Calculated properties

Task: estimate the r²SCAN+rVV10 result for CsAs (space group P2_1/c, #14).
Answer: unit cell volume (16 atoms) 596.8 Å³ and volume per atom 37.30 Å³

Q: What does DFT (PBE) give for In2AlP3 (space group I-4m2)?
A: The unit cell volume is 292.6 Å³ and the number of formula units Z is 2.

Task: estimate the r2SCAN meta-GGA result for YIn4N5 (space group I4/m, #87).
Answer: unit cell volume 261.8 Å³ and number of formula units Z 2

Task: estimate the vdW-DF3-opt1 result for MgZnTi2O6 (space group R3, #146).
Answer: unit cell volume (hexagonal axes) 308.0 Å³, number of atoms in the cell 30 and volume per atom 10.27 Å³

Q: What does HSE06 hybrid DFT give for Ti2MoCr3 (space group P4/mmm, #123) (remark: doubtful: a missing or small moment may come from starting with too little spin, or none)?
A: The unit cell volume (Z = 1) is 80.58 Å³.

Task: estimate the optB86b-vdW result for LiLuF4 (space group I4_1/a, #88).
Answer: unit cell volume 279.4 Å³ and number of formula units Z 4

Q: What does r2SCAN meta-GGA give for KNO3 (space group R3m, #160)?
A: The unit cell volume (hexagonal axes) is 224.0 Å³ and the number of formula units Z is 3.

Task: estimate the DFT-LDA result for TcF6 (space group R-3).
Answer: unit cell volume (hexagonal axes, Z = 3) 248.0 Å³

Task: estimate the RPBE result for MgCAg3 (space group Pm-3m, #221).
Answer: unit cell volume (5 atoms) 85.23 Å³

Q: What does rev-vdW-DF2 give for In2S5 (space group C2/m, #12)?
A: The unit cell volume (14 atoms) is 329.4 Å³.

Task: estimate the HSE06+D3 result for GeCl3 (space group R-3, #148).
Answer: unit cell volume (hexagonal axes) 792.1 Å³ and number of formula units Z 6

Task: estimate the DFT-LDA result for Bi8SnGe7Se20 (space group P3m1, #156).
Answer: unit cell volume 888.5 Å³ and number of formula units Z 1